First-principles data

La2Ru2Al (space group Immm), (001) surface; DFT (r2SCAN); surface energy: 0.83 J/m2
LiAg2 (space group P-3m1, trigonal), (0001) surface, t_film = 6.9 Å; DFT (r2SCAN) (remark: doubtful: it includes the strain energy of another functional's geometry); surface energy: 0.74 J/m2
marcasite-type OsP2 (space group Pnnm), (101) surface; DFT (r2SCAN); surface energy: 1.78 J/m2
NaCl-type VH, (110) surface; r2SCAN+rVV10; surface energy: 2.42 J/m2
NaHf4P5 (space group R-3m, rhombohedral), (0001) surface; DFT (r2SCAN); surface energy: 0.67 J/m2
ThIr3Ge2 (space group P6/mmm, hexagonal), (11-21) surface; r2SCAN+rVV10; surface energy: 1.65 J/m2
Ag (space group Fm-3m), (001) surface, 8.0 Å film; PET-OMAD-S (machine-learned potential); surface energy: 1.15 J/m2 [expt.: Ag (Fm-3m): mean surface energy = 1.14 J/m²]
CsCl-type YIr, (111) surface; DFT (r2SCAN); surface energy: 1.71 J/m2
beta-GaS (space group P63/mmc), (0001) surface; r2SCAN+rVV10; surface energy: 0.13 J/m2
LaY (space group P-6m2, hexagonal), (0001) surface; DFT (PBE); surface energy: 0.81 J/m2
IrPtO4 (space group P-42_1m, tetragonal), (100) surface, t_film = 6.9 Å; DFT (PBE); surface energy: 1.41 J/m2
LiSc2Po2Te2 (space group R-3m), (0001) surface; r2SCAN+rVV10; surface energy: 0.17 J/m2
Ta2WMo (space group Immm, orthorhombic), (010) surface, t_film = 4.6 Å; DFT (PBEsol); surface energy: 2.93 J/m2
CaMgS2 (space group R-3m, rhombohedral), (11-20) surface, t_film = 3.8 Å; PET-MAD-S 1.6 (machine-learned potential); surface energy: 0.75 J/m2
Al2InGaTe3Se (space group Immm, orthorhombic), (010) surface, t_film = 8.8 Å; DFT (LDA) (remark: doubtful: it includes the strain energy of another functional's geometry); surface energy: 0.42 J/m2
Ba2NiSi3 (space group P-62m, hexagonal), (10-10) surface, spin-restricted; DFT (r2SCAN); surface energy: 0.75 J/m2